First-principles data

A F atom occupying a S lattice site in Ag₅YSr₂S₆ in #12 (4i, frac. coords. 0.4 0 0.27, growth conditions minimizing the defect's E_form) was studied in r2SCAN with HSE06 band edges, where its defect formation energy E^f for a mid-gap Fermi level equals 1.42 eV.

Within r2SCAN with HSE06 band edges, a Ho atom occupying a Pd lattice site in PdSe (palladium(II) selenide) in #135 (8g site at (0.11, 0.61, 0.25), under growth conditions most favorable to the defect) (remark: further charges may be stable) is found to have a defect formation energy E^f for a mid-gap Fermi level of 0.65 eV.

Within r2SCAN+rVV10 with HSE06 band edges, N on P's site in Sr3P4 in Fdd2 (site 16b at 0.09 0.17 0.99, in the growth that favours it most) is found to have a defect formation energy E^f for a mid-gap Fermi level of 1.73 eV.

Within r2SCAN with HSE06 band edges, Cl on O's site in Ag2W2O7 in P-1 (site 2i at 0.17 0.51 0.7, in equilibrium with the phases into which the crystal would decompose) is found to have a defect formation energy E^f for a mid-gap Fermi level of 1.87 eV.

Within r2SCAN+rVV10 with HSE06 band edges, a Br atom occupying a Te lattice site in antifluorite potassium telluride (at the chemical potential limit most favorable to the defect) is found to have a defect formation energy E^f for a mid-gap Fermi level of -0.39 eV.

A Li atom occupying a Pb lattice site in tetragonal lead(II) oxide (at the chemical potential limit most favorable to the defect) was studied in r2SCAN+rVV10 with HSE06 band edges (remark: further charges may be stable), where its defect formation energy E^f for a mid-gap Fermi level equals 0.50 eV.

A Zn atom occupying a Sc lattice site in Sc₂Se₃ (scandium(III) selenide) in #12 (4g site at (0, 0.33, 0), under growth conditions most favorable to the defect) was studied in r2SCAN with HSE06 band edges, where its defect formation energy E^f for a mid-gap Fermi level equals 0.86 eV.

Y on Ba's site in Ba3Y2O6 in I4/mmm (site 2a at 0 0 0, in the growth that favours it most) was studied in r2SCAN with HSE06 band edges (remark: further charges may be stable), where its defect formation energy E^f for a mid-gap Fermi level equals -1.00 eV.

Within r2SCAN with HSE06 band edges, antisite Sn on the P sublattice in chalcopyrite SnMgP₂ (at the chemical potential limit most favorable to the defect) is found to have a defect formation energy E^f for a mid-gap Fermi level of 1.77 eV.

N on Se's site in Tl3BSe3 in P21/m (site 4f at 0.25 0.58 0.17, in the growth that favours it most) was studied in r2SCAN+rVV10 with HSE06 band edges, where its defect formation energy E^f for a mid-gap Fermi level equals 3.71 eV.

Within r2SCAN with HSE06 band edges, an O atom occupying a P lattice site in Al₂Ca₃P₄ in #15 (Wyckoff site 8f, x = 0.16, y = 0.09, z = 0.94, optimal growth conditions for forming this defect) (remark: further charges may be stable) is found to have a defect formation energy E^f for a mid-gap Fermi level of 1.04 eV.

A Hg vacancy in Zn₂HgSe₃ in #9 (at the chemical potential limit most favorable to the defect) was studied in r2SCAN+rVV10 with HSE06 band edges, where its defect formation energy E^f for a mid-gap Fermi level equals 1.32 eV.

A Sb atom occupying a Bi lattice site in half-Heusler BiNiSc (at the chemical potential limit most favorable to the defect) was studied in r2SCAN with HSE06 band edges, where its defect formation energy E^f for a mid-gap Fermi level equals -0.03 eV.

A C atom occupying an O lattice site in GaZnON in #29 (reservoirs: phases into which the host would decompose) was studied in r2SCAN with HSE06 band edges, where its defect formation energy E^f for a mid-gap Fermi level equals 4.25 eV.

An I atom occupying a Te lattice site in Y₂BaTe₄ in #62 (Wyckoff position 4c at (0.37, 0.25, 0.53), growth conditions giving the defect its lowest formation energy) was studied in r2SCAN+rVV10 with HSE06 band edges, where its defect formation energy E^f for a mid-gap Fermi level equals -0.23 eV.

A Zr vacancy in orthorhombic perovskite strontium zirconate in #62 (at the chemical potential limit most favorable to the defect) was studied in r2SCAN with HSE06 band edges, where its defect formation energy E^f for a mid-gap Fermi level equals 2.59 eV.

Within r2SCAN with HSE06 band edges, Cr on Ga's site in CuPt-ordered Ga2AsP in R3m (site 3a at 0 0 0, in the growth that favours it most) is found to have a defect formation energy E^f for a mid-gap Fermi level of 1.61 eV.

A N atom occupying a S lattice site in stannite copper zinc germanium sulfide in #121 (at the chemical potential limit most favorable to the defect) was studied in r2SCAN with HSE06 band edges, where its defect formation energy E^f for a mid-gap Fermi level equals 2.33 eV.

A B atom occupying a Ge lattice site in antifluorite magnesium germanide (at the chemical potential limit most favorable to the defect) was studied in r2SCAN with HSE06 band edges, where its defect formation energy E^f for a mid-gap Fermi level equals 1.35 eV.

Within r2SCAN with HSE06 band edges, interstitial Si in Si5O(PO4)6 in R-3 (in the growth that favours it most) is found to have a defect formation energy E^f for a mid-gap Fermi level of 6.37 eV.

Within r2SCAN with HSE06 band edges, antisite Al on the Si sublattice in sillimanite (Al₂SiO₅) (at the chemical potential limit most favorable to the defect) is found to have a defect formation energy E^f for a mid-gap Fermi level of 0.23 eV.

Bi vacancy in Bi2SiO5 in Cmc21 (in the growth that favours it most) was studied in r2SCAN with HSE06 band edges (remark: further charges may be stable), where its defect formation energy E^f for a mid-gap Fermi level equals 2.29 eV.

A Nd atom occupying a Cd lattice site in ordered Cd₀.₅Zn₀.₅Se in #160 (at the chemical potential limit most favorable to the defect) was studied in r2SCAN+rVV10 with HSE06 band edges, where its defect formation energy E^f for a mid-gap Fermi level equals 1.09 eV.

Within r2SCAN with HSE06 band edges, Mg on Y's site in Sr2YSbO6 in P21/c (in the growth that favours it most) is found to have a defect formation energy E^f for a mid-gap Fermi level of -0.58 eV.